DFT results

amorphous Ta64Ca16Fe11Au9 by r²SCAN (remark: a learned potential made the glass; the alloy has partly unmixed; this method failed its lab check) => κph at 300 K 0.37 W/m·K
Fe–Co–Y glass (68 at.% Fe, 19 at.% Co and 13 at.% Y) by r²SCAN (remark: a learned potential made the glass; this method failed its lab check) => κph at 300 K 0.75 W/m·K
Fe–Co–B glass (53 at.% Fe, 14 at.% Co and 33 at.% B) by r²SCAN (remark: a learned potential made the glass; this method failed its lab check) => κph at 300 K 0.87 W/m·K